DFT results

Compound  Symmetry  Functional  Modulus of elasticity in shear [GPa]  Young's modulus E [GPa]  Poisson's ratio  Mass per unit volume [g/cc]  Incompressibility K [GPa]  Universal anisotropy index (5G_V/GR + KV/KR − 6)
LaCo3Si2  P6/mmm  r2SCAN meta-GGA  98.2  246  0.25  7.22  163  0.03
Ni5Mn  #65  r2SCAN meta-GGA  100  257  0.28  8.80  197  1.0